DFT results

We ran r2SCAN+rVV10 on hexagonal NdCsS2 (space group P6_3/mmc) and found that its formation energy is -2.14 eV/atom.
When Li2CaSnGeTe4 (space group Cm) is calculated with HSEsol, the formation energy is -0.83 eV/atom.
We ran mBEEF on SrZrF6 (space group Fm-3m) and found that its formation energy is -4.12 eV/atom.
We ran r²SCAN on orthorhombic GaB (space group Fmmm) and found that its formation energy is 0.34 eV/atom.
When monoclinic Au5Si2Te7 (space group C2) is calculated with r2SCAN+rVV10, the formation energy is 0.01 eV/atom.
We ran r²SCAN on La2BiSb (space group P4/mmm) and found that its formation energy is -1.42 eV/atom.
When NaSr2LaTe4 (space group P2/m) is calculated with r²SCAN, the formation energy is -1.83 eV/atom.
When a random alloy of Te1−xSx (x = 0.373) (space group P3_121) is calculated with r2SCAN+rVV10, the formation energy is 0.06 eV/atom.
When NbMo6 (space group R-3m) is calculated with r²SCAN, the formation energy is -0.05 eV/atom.
We ran HSE06 on NdBiO2Cl2 (space group P4mm) and found that its formation energy is -2.23 eV/atom.
When triclinic Au5Ge2As3 (space group P-1) is calculated with r2SCAN+rVV10, the formation energy is -0.05 eV/atom.
When NiWO4 (space group P2/c) is calculated with r2SCAN+U, the formation energy is -1.94 eV/atom. As measured, NiWO4 (P2/c) has a formation enthalpy of -1128 kJ/mol (298 K).